DFT results

| crystal | symmetry | case | functional | remark | result |
|---|---|---|---|---|---|
| double perovskite NbAlSr2O6 | - | - | r2SCAN | - | Sr RMS displacement per axis at 298 K 0.078 angstrom; Al RMS displacement per axis at 298 K 0.057 angstrom; Nb RMS displacement per axis at 298 K 0.052 angstrom; O RMS displacement per axis at 298 K 0.083 angstrom |
| B1 MgO(100)/cubic Cu3NbSe4(100) | - | - | r2SCAN+rVV10 with HSE06 band edges | - | valence-band offset (film minus the substrate) -1.24 eV; conduction-band offset (film minus the substrate) 3.31 eV |
| TaPrO4 | No. 14 | T = 300 K | r2SCAN | - | cubic-to-harmonic force ratio in percent at classical thermal displacements 14; 4ph percentage of the scattering rate of heat-carrying modes 11; wave-like tunneling share of κ_L in percent 18 |
| orthorhombic NiSi(111) on a rhombohedral SnSb2Te4(0001) substrate | - | - | r2SCAN+rVV10 with HSE06 band edges | this method failed a lab check: a barrier's change between two metals on one substrate | electron Schottky barrier -0.0717 eV; hole Schottky barrier 0.290 eV |
| rock-salt ThC | Fm-3m | - | PBEsol+SOC | - | phonon energy at 50% accumulation of the 77 K electrical resistivity 16 meV |
| VTiO3 | No. 161 | - | GW (G0W0@r2SCAN) | - | QP renormalization factor Z_VBM 0.59; Z_CBM 0.63 |
| MgBa4Sb3O12 | No. 229 | - | r2SCAN | - | B_0 136 GPa |
| IrLuGe | No. 62 | - | r2SCAN | metallic, and in good metals electrons carry most of the heat | Pugh's ratio B/G 2.04; longitudinal sound velocity 4.35 km s⁻¹; shear wave velocity 2.37 km s⁻¹; mean sound velocity v_m 2.64 km s⁻¹; Θ_D 301 K; glass limit of κ_lat 0.74 W/(m K) |